Computed values

Zn4AuIn3Ni8 (Immm) was studied in r2SCAN, where its volume of the unit cell (Z = 2) equals 424.9 Å³. Within r2SCAN+U, ReCrF6 (I4/mmm) is found to have a volume of the unit cell of 264.0 Å³, a number of formula units Z of 2 and a volume per atom of 16.50 Å³. Rh3DySi2 (P6/mmm) was studied in r2SCAN, where its volume of the unit cell equals 94.86 Å³, its number of formula units Z equals 1 and its volume per atom equals 15.81 Å³. Within PBEsol, TaBiSe4 (Cmmm) is found to have a volume of the unit cell (12 atoms) of 329.9 Å³. Within PBEsol, HgMg2S2Te (P3m1) is found to have a volume of the unit cell (12 atoms) of 317.8 Å³ and a volume per atom of 26.49 Å³. Co2Ta9S6 (P-62m) was studied in r2SCAN, where its volume of the unit cell equals 302.7 Å³ and its number of formula units Z equals 1. Within PBE+U, CaTiO3 (P4mm) is found to have a volume of the unit cell (Z = 1) of 60.81 Å³. Within r2SCAN, Sc16CoGe15O56 (R-3m) is found to have a volume of the unit cell (hexagonal axes, Z = 3) of 2653 Å³ and a volume per atom of 10.05 Å³. hcp Rh was studied in GFN1-xTB (tight binding), where its volume of the unit cell (2 atoms) equals 28.76 Å³. Sn2MgSb2 (R-3m) was studied in PET-MAD-S 1.6 (machine-learned potential), where its volume of the unit cell (hexagonal axes, Z = 3) equals 427.5 Å³. NaReF6 (Fm-3m) was studied in r2SCAN, where its volume of the unit cell (32 atoms) equals 568.4 Å³. BaSrGa3 (Cmcm) was studied in r2SCAN, where its volume of the unit cell equals 595.8 Å³ and its number of atoms in the cell equals 20. Within r2SCAN, Mo3W2Si3 (Ibam) is found to have a volume of the unit cell (32 atoms) of 455.4 Å³. Within HSE06, Pd2Sc23Ga7O48 (P1) is found to have a volume of the unit cell (80 atoms) of 912.0 Å³. Within r2SCAN, Sn2Au2CuAg3 (Pm) is found to have a volume of the unit cell (Z = 1) of 145.2 Å³. TaNiO4 (I41md) was studied in r2SCAN+U, where its volume of the unit cell (24 atoms) equals 257.5 Å³. Within HSE06, Co2MgCa2 (Immm) (remark: doubtful) is found to have a volume of the unit cell of 242.3 Å³ and a number of atoms in the cell of 10. BiGaCo2Nb2 (I-42d) was studied in PBEsol, where its volume of the unit cell (24 atoms) equals 399.6 Å³ and its volume per atom equals 16.65 Å³. Within r2SCAN, IrTiAs (P-62m) is found to have a volume of the unit cell (Z = 3) of 137.0 Å³ and a volume per atom of 15.23 Å³. Al4In4Cu8AsTe15 (P1) was studied in HSEsol, where its volume of the unit cell equals 884.5 Å³ and its number of formula units Z equals 1. Sn4Cu4La7SrO24 (Pm) was studied in r2SCAN, where its volume of the unit cell equals 515.2 Å³, its number of formula units Z equals 1 and its volume per atom equals 12.88 Å³. Within r2SCAN, HfPd2Ag (I4/mmm) is found to have a volume of the unit cell of 131.5 Å³, a number of atoms in the cell of 8 and a volume per atom of 16.43 Å³. ThTb3N4 (Cmmm) was studied in r2SCAN, where its volume of the unit cell equals 249.1 Å³ and its number of formula units Z equals 2. Ta5Nb (R-3m) was studied in HISS, where its volume of the unit cell (hexagonal axes, Z = 3) equals 331.9 Å³.